Calculated properties

| compound | space group | functional | result |
|---|---|---|---|
| Ti₂RuO₆ | P4̄2₁m | r2SCAN meta-GGA | total magnetic moment 0.00 μB per formula unit |
| Li₆Ba₂MgO₆ | R3̄ | r2SCAN meta-GGA | magnetic moment 0.00 μB per formula unit |